Computed values

HSE06 + spin-orbit coupling gives electrons in FeSi4P4 (space group P1) a maximum S²σ/τ at 300 K for abs(S) ≥ 100 μV/K of 9.0 ×10¹⁰ W/(m K² s).